First-principles data

formula, space group, case, theory, remark, result
BaYbCdSb2, "Cmc2_1, #36", -, r²SCAN+rVV10, -, PDOS(E_F) of barium 5d orbitals per eV per atom of Ba 0.014; PDOS(E_F) of ytterbium 5d orbitals per eV per atom of Yb 0.012; PDOS(E_F) of ytterbium 4f orbitals per eV per atom of Yb 1.26; PDOS(E_F) of cadmium 4d orbitals per eV per atom of Cd 0.00; PDOS(E_F) of antimony 5s orbitals per eV per atom of Sb 0.00; PDOS(E_F) of antimony 5p orbitals per eV per atom of Sb 0.011
NaBaTiNbO6, "F-43m, #216", -, HSE, -, calculated direct gap E_g^dir 3.05 eV; calculated electronic band gap E_g with SOC included 3.02 eV
Cu2MgSnSe4, "P-42m, #111", at 300 K, r²SCAN, -, intragranular κ_lat along the a axis (grain size 100 nm) 2.7 W/mK; lattice thermal conductivity along the b axis within a single 100 nm grain 2.7 W/mK; intragrain lattice thermal conductivity along c for a grain size of 100 nm 2.1 W/mK
HfIr3B4, "P6_3/m, #176", holes, HSE06+SOC, -, maximum power factor per unit relaxation time (PF/τ) at 300 K 0.95 ×10¹⁰ W/(m K² s); maximum power factor per unit relaxation time (PF/τ) at 600 K 0.52 ×10¹⁰ W/(m K² s); maximum power factor per unit relaxation time (PF/τ) at 900 K 0.034 ×10¹⁰ W/(m K² s)
Zr2CrIr2CuGa2, "P-4m2, #115", -, v2-sregTM, -, density of states within about 0.2 eV of the Fermi energy 0.441 states/eV per atom; near-E_F spin polarization -31.73 %; maximum local spin moment 2.059 μ_B
PrAs, "P4/mmm, #123", -, HSE, 4f levels left out, calculated bandgap 0.0 eV
Nb2BAs, "P6_3/mmc, #194", -, r²SCAN, -, phonon-induced electrical resistivity parallel to the basal plane at 300 K 45.19 micro-ohm cm; phonon-limited resistivity along the c axis at 300 K 20.18 micro-ohm cm; EPC constant λ 0.336; electronic mean free path ℓ at 300 K 8.371 nm
Mg2Co2Ge, "P4/mbm, #127", -, r²SCAN, -, calculated bandgap 0.0 eV
CsAg3Se2, "C2/m, #12", -, HSE06+SOC, -, relaxation-time-normalized electrical conductivity of the undoped crystal at 600 K 0.00055 ×10¹⁸ per Ω m s; relaxation-time-normalized electrical conductivity of the undoped crystal at 900 K 0.020 ×10¹⁸ per Ω m s
HfPdAgAl, "F-43m, #216", -, PET-OMat-S (machine-learned potential), -, heat of formation -0.5 eV atom⁻¹
Ba3SrAu2O4I2, "Cm, #8", -, MACE-MPA-0 (machine-learned potential), -, atomic volume 29 Å^3/atom
RbCoScS3, "P2_1/m, #11", -, HSE, -, calculated bandgap 2.2 eV
HfV2O6, "C2/m, #12", -, r²SCAN+U, without LO-TO splitting, ω_max(Γ) 971 cm^-1
Mg(0001) on top of LiPb(10-11), -, -, r²SCAN+rVV10, -, ideal work of separation 1.13 J m⁻²; shortest distance across the interface 2.90 Å; interfacial contact potential -0.160 eV
Ba4TiAs4, P-43n, "(100) surface, ending in 4 Ba (out of Ba4As2) over 2 Ba, 2 As, 4 As and 3 Ti and, on the other side, ending in 2 Ba over 2 As (out of Ba4As2) and Ti", r²SCAN+rVV10, -, mean surface excess energy per unit area 0.78 J m⁻²; unoccupied surface-state position below the conduction band edge 0.35 eV; mean direction-averaged surface stress (tensile positive) 0.2 N/m
Sr8Mg2Au, "C2/m, #12", -, r²SCAN, -, magnetisation μ_0M 0.018 T; Fermi-level spin polarization -4 %